DFT results

[r²SCAN] HfNiCu4 (space group F-43m): permittivity at 633 nm (ε1) = -2.5, permittivity at 633 nm (ε2) = 35
[r²SCAN] La2NiIr (space group P21/m): permittivity at 633 nm (ε1) = -1.0, permittivity at 633 nm (ε2) = 26
[r2SCAN+U] Ba6UO8 (space group Fm-3m): permittivity at 633 nm (ε1) = 1.8, permittivity at 633 nm (ε2) = 0.89
[r²SCAN] HfTaSi (space group I4/mmm): permittivity at 633 nm (ε1) = 1.7, permittivity at 633 nm (ε2) = 21
[r²SCAN] UNiC2 (space group P4/nmm): permittivity at 633 nm (ε1) = 3.2, permittivity at 633 nm (ε2) = 21
[r²SCAN] Mo4Rh5Zn (space group P4/mmm): permittivity at 633 nm (ε1) = -3.0, permittivity at 633 nm (ε2) = 41
[r²SCAN] La2MgGa3Al4 (space group P-4m2): permittivity at 633 nm (ε1) = -0.82, permittivity at 633 nm (ε2) = 23
[r²SCAN] Sc6CrSb2 (space group P-62m): permittivity at 633 nm (ε1) = 4.7, permittivity at 633 nm (ε2) = 14
[r²SCAN] Hf6AgAs2 (space group P-62m): permittivity at 633 nm (ε1) = 1.8, permittivity at 633 nm (ε2) = 22
[r²SCAN] Sc4Pt5Cu (space group P4/mmm): permittivity at 633 nm (ε1) = -2.3, permittivity at 633 nm (ε2) = 11
[r²SCAN] Ca3Zn9Si2 (space group Immm): permittivity at 633 nm (ε1) = -9.6, permittivity at 633 nm (ε2) = 23
[r²SCAN] half-Heusler MnNiSb (space group F-43m): permittivity at 633 nm (ε1) = 7.9, permittivity at 633 nm (ε2) = 9.8